First-principles data

Positive charge carriers (holes) in hexagonal intermetallic HoMgIn (P-62m) was studied in r²SCAN+SOC (remark: The undoped crystal's own electrons and holes change the coefficient by 10 μV/K or more up to 10²⁰ per cm³ at 300 K, up to 10²¹ at 600 K and up to 10²¹ at 900 K, and the second set's often at heavier doping and lower temperature too. Those values, of which some even have their sign reversed, hang on the overlap, and on giving electrons and holes the same relaxation time. r2SCAN can close a real gap. In the DFT code and without spin-orbit coupling, HSE06 gives these bands no gap), where its maximum PF/τ at 300 K equals 2.1 ×10¹⁰ W/(m K² s), its maximum PF/τ at 600 K equals 4.6 ×10¹⁰ W/(m K² s) and its maximum PF/τ at 900 K equals 5.6 ×10¹⁰ W/(m K² s).

Conduction electrons in orthorhombic gallium tin selenide Ga₂SnSe₄ (Cccm) was studied in HSE06+SOC, where its maximum PF/τ at 300 K equals 15 ×10¹⁰ W/(m K² s), its maximum PF/τ at 600 K equals 38 ×10¹⁰ W/(m K² s) and its maximum PF/τ at 900 K equals 52 ×10¹⁰ W/(m K² s).